First-principles data

At the DFT-r2SCAN level, TiVMoRuN<sub>2</sub> (C2) shows a cell volume of 135.9 Å³, a number of atoms in the cell of 12 and a volume per atom of 11.33 Å³.
At the r2SCAN+U level, Sc<sub>2</sub>V<sub>3</sub>F<sub>15</sub> (Pmm2) shows a cell volume (Z = 1) of 315.6 Å³.